Computed values

At the r²SCAN level, monoclinic Y5HfP6 [C2/m, no. 12] shows a nearest neighbours (Hf–P) of 2.70 Å and a nearest neighbours (Y–P) of 2.79 Å.
At the r²SCAN+rVV10 level, monoclinic Ag2InBi2 [P21/m, no. 11] shows a nearest neighbours (Ag–In) of 2.86 Å and a nearest neighbours (Ag–Bi) of 2.96 Å.
According to r²SCAN, monoclinic Ni4RhCu3 [P2/c, no. 13] has a nearest neighbours (Ni–Cu) of 2.46 Å, a nearest neighbours (Ni–Ni) of 2.48 Å and a nearest neighbours (Ni–Rh) of 2.51 Å.
According to r²SCAN, cubic Y12Co6Zn [Im-3, no. 204] has a nearest neighbours (Co–Co) of 2.17 Å, a nearest neighbours (Y–Co) of 2.72 Å and a nearest neighbours (Y–Zn) of 3.45 Å.